Computed values

Stillinger-Weber (force field) gives CdHg<sub>11</sub>S<sub>12</sub> in Pm a polycrystalline shear wave velocity of 1.848 km/s and a θ<sub>D</sub> from the mean sound velocity of 210.8 K. r2SCAN+rVV10 gives Zn-Ga-O glass (cation ratio Zn:Ga = 78:22) (remark: a learned potential made the glass) a ρ of 5.361 g/cm^3, a Young's modulus E of 88.731 GPa, a mean cation coordination number of 4.181, a mean bond distance of 1.961 angstrom and a per-atom formation energy of -1.649 eV/atom. r²SCAN predicts that Sc<sub>3</sub>GaO in P6<sub>3</sub>/mmc has a scandium 3d density of states at the Fermi energy per eV per scandium atom of 0.84, a gallium 4s density of states at the Fermi energy per eV per gallium atom of 0.017, a gallium 4p density of states at the Fermi energy per eV per gallium atom of 0.12 and an oxygen 2p density of states at the Fermi energy per eV per oxygen atom of 0.052. r²SCAN predicts that BaCoZn<sub>2</sub>Ge in P4/mmm has a formation enthalpy of -0.20 eV/atom. r2SCAN+U predicts that Ag<sub>3</sub>Fe(AsO<sub>4</sub>)<sub>2</sub> in C2/m has a magnetic moment of 0.00 μB per atom. HSE gives Cs<sub>2</sub>Cu<sub>2</sub>Cl<sub>2</sub>IBr in Amm2 (remark: doubtful: it includes the strain energy of another functional's geometry) an enthalpy of mixing ΔH<sub>mix</sub> from the Cmcm end members CsCuClBr and CsCuClI of 4.304 meV atom⁻¹. r2SCAN with HSE06 band edges predicts that a substitutional Pm impurity at the Bi site (Pm<sub>Bi</sub>) in BiMgVO<sub>5</sub> in P2<sub>1</sub>/c (at the chemical potential limit most favorable to the defect) (remark: further charges may be stable) has a defect formation energy ΔH<sub>D</sub>,q (q = +2, E<sub>F</sub> = E<sub>V</sub>) of 0.01 eV, a defect formation energy ΔH<sub>D</sub>,q (q = +1, E<sub>F</sub> = E<sub>V</sub>) of 0.11 eV and a defect formation energy ΔH<sub>D</sub>,q (q = 0, E<sub>F</sub> = E<sub>V</sub>) of 0.81 eV. r²SCAN gives Pd<sub>14</sub>AgBi in P4/mmm an atomic volume of 15.6 Å^3/atom. r2SCAN + spin-orbit coupling predicts that electrons in Na2CuAs in Cmcm (remark: The undoped crystal's own electrons and holes change the coefficient by 10 μV/K or more up to 10¹⁸ per cm³ at 900 K, and the second set's often at heavier doping and lower temperature too. Those values hang on the gap, and on giving electrons and holes the same relaxation time. r2SCAN usually makes a gap too narrow. HSE06 gives these bands a gap of 1.27 eV) has a (S²σ/τ)_max at T = 300 K subject to abs(S) ≥ 100 μV/K of 8.7 ×10¹⁰ W/(m K² s). mBEEF gives ScPdAuZn in F-43m a formation enthalpy of -0.78 eV/atom. r2SCAN+rVV10 with HSE06 band edges predicts that a substitutional Ta impurity at the Zr site (Ta<sub>Zr</sub>) in ZrS<sub>2</sub> in R-3m (remark: further charges may be stable) has a number of unpaired spins in charge state +1 of 0.00 and a number of unpaired spins in charge state 0 of 1. rVV10 predicts that NbOClBr2 in C2 (-2.4% uniaxial strain along [100]) has a lowest optical phonon frequency at Γ (imaginary shown as negative) of 42.18 cm-1. GGA-PBEsol gives ScAlN2 in P3m1 (at 7.5 GPa) (remark: without LO-TO splitting) a highest phonon wavenumber at q = 0 (without LO–TO splitting) of 688 cm-1. r²SCAN gives CaP<sub>4</sub>O<sub>11</sub> in P2<sub>1</sub>/c a CBM effective mass of 0.59 m_0. r²SCAN gives BaP<sub>8</sub> in P-1 a √⟨u_a²⟩ of Ba at 298 K of 0.102 angstrom, a √⟨u_b²⟩ of Ba at 298 K of 0.105 angstrom, a Ba c-axis RMS displacement at 298 K of 0.112 angstrom, a √⟨u_a²⟩ of P at 298 K of 0.104 angstrom, a √⟨u_b²⟩ of P at 298 K of 0.096 angstrom and a P c-axis RMS displacement at 298 K of 0.097 angstrom. HSE12s predicts that CuAl<sub>7</sub> in Pmmm has an atomic volume of 15.7 Å^3/atom. r2SCAN+rVV10 gives C12H6N2S4 in P21/c a S 3p PDOS per atom integrated over occupied states of 3.8 and a VBM-referenced center of mass of the occupied S 3p partial DOS of -4.18 eV. HSE gives Co on Cu's site in BaCu2GeS4 in P3121 a (0/1+) level relative to the valence band maximum of 1.01 eV and a (0/1+) level's depth below the conduction band minimum of 1.38 eV. r2SCAN+rVV10 gives BaZnCl<sub>4</sub> in Pbcn a √⟨u_a²⟩ of Cl at 298 K of 0.172 angstrom, a √⟨u_b²⟩ of Cl at 298 K of 0.154 angstrom and a Cl c-axis RMS displacement at 298 K of 0.170 angstrom. HSE gives spodiosite-type Ca<sub>2</sub>(AsO<sub>4</sub>)Cl a theoretical minimum direct energy gap of 5.78 eV and a bandgap calculated with spin–orbit coupling (SOC) of 5.78 eV. r2SCAN+rVV10 predicts that ZnPt<sub>3</sub>O<sub>8</sub> in R-3m has an interband ε<sub>2</sub> at 3 eV of 2.2 and an interband ε<sub>2</sub> at 5 eV of 9.1. r²SCAN gives the As(3d) photoemission peak of alpha-As<sub>2</sub>Te<sub>3</sub> (reference: arsenic, in space group 166) an E<sub>B</sub> measured from E<sub>VBM</sub> of 41.42 eV, a chemical shift of the core level of -0.28 eV, an initial-state contribution to the binding energy shift of -0.22 eV and a final-state screening contribution to the chemical shift of -0.07 eV. r²SCAN predicts that LaPd<sub>3</sub>Au<sub>2</sub> in P6/mmm has an EFG tensor eigenvalue V<sub>zz</sub> for La of 11.6 ×10²¹ V/m², an electric field gradient asymmetry η at the lanthanum nucleus of 0.00, a magnitude of e²qQ/h at the La site of 57.8 MHz, a frequency of the uppermost La NQR line of 12.4 MHz, an EFG tensor eigenvalue V<sub>zz</sub> for Pd of -9.04 ×10²¹ V/m² and an electric field gradient asymmetry η at the palladium nucleus of 0.84. HSE predicts that the (11-20) surface of K2GeF6 in P63mc (ending in 2 F over K2GeF2, from the bulk band edges) has a valence band maximum below the vacuum level of 10.47 eV. r2SCAN+U gives Mn<sub>5</sub>SnO<sub>8</sub> in C2 an electron effective mass at 16° from the normal to the bc plane of 0.39 m_0, an electron effective mass in a direction tilted 16 degrees from the c axis of 0.41 m_0 and an electron mass parallel to the b-axis of 0.42 m_0. HSE06 + spin-orbit coupling predicts that holes in SrSnS2 in P21/c has a thermopower S with 1e+18 carriers/cm³ at 900 K of 570 μV/K, a thermopower S with 1e+19 carriers/cm³ at 900 K of 374 μV/K, a thermopower S with 1e+20 carriers/cm³ at 900 K of 196 μV/K and a thermopower S with 1e+21 carriers/cm³ at 900 K of 87 μV/K. r2SCAN+rVV10 shifted to the HSE06 gap predicts that Rb<sub>2</sub>NaRhCl<sub>6</sub> in P-3m1 has a photon energy at which the direct absorption coefficient reaches 1 μm⁻¹ of 3.67 eV, a theoretical offset of the absorption onset above the band gap of 0.26 eV, a photon energy at which the direct absorption coefficient reaches 10 μm⁻¹ of 4.83 eV, an optical absorption coefficient for vertical transitions at a wavelength of 589 nm of 0.00 per μm and a theoretical maximum power conversion efficiency of a 0.5 μm thick solar cell from direct absorption of 0.7 %. r2SCAN+rVV10 gives CsTbZnSe<sub>3</sub> in Cmcm a shear modulus μ of 19.2 GPa, an elastic modulus of 47.2 GPa, a negative ratio of transverse to axial strain of 0.23, a mass density of 5.54 g/cm^3, a B of 27.8 GPa and a universal anisotropy index A^U of 1.2. As measured, CsTbZnSe3 (Cmcm) has a density of 5.493 g/cm³ (orthorhombic, 153 K, X-ray density). r²SCAN predicts that Sr3Al2P4 in C2/c has a mass density of 3.26 g/cm^3, an E<sub>hull</sub> (compound itself excluded from the hull) of -48 meV atom⁻¹ and a cohesive energy of the solid of 4.09 eV/atom. r2SCAN+SOC predicts that a (100) slab of Sc<sub>2</sub>Pd<sub>2</sub>Sn in P4/mbm (7.5 Å slab) has a near-Fermi-level density of states (DOS, window half-width ≈ 0.2 eV) of 0.508 states/eV per atom. r2SCAN+U predicts that Rb<sub>2</sub>FeF<sub>5</sub> in Pnma (calculated at 300 K) has a lattice thermal conductivity along the a axis of 0.73 W/m-K, a κ<sub>L</sub> along b of 1.2 W/m-K and a lattice part of the thermal conductivity along c of 0.61 W/m-K. r2SCAN+rVV10 gives Cs3TlTe4 in Immm a Cs 5p PDOS per atom integrated over occupied states of 6.0, a VBM-referenced center of mass of the occupied Cs 5p partial DOS of -8.66 eV, a Tl 6s PDOS per atom integrated over occupied states of 1.9, a VBM-referenced center of mass of the occupied Tl 6s partial DOS of -5.19 eV, a Tl 6p PDOS per atom integrated over occupied states of 1.2 and a Te 5s PDOS per atom integrated over occupied states of 1.8.